Calculated properties

Crystal	Symmetry	System	Functional	Surface ionisation energy [eV]
Zr2N2O	I4/mmm	(100) surface, 12.0 Å film	r²SCAN	4.87